DFT results

DFT (PBEsol) run on RhFeHf2 [P4/mmm, No. 123] finished: formation energy from the elements = -0.6 eV per atom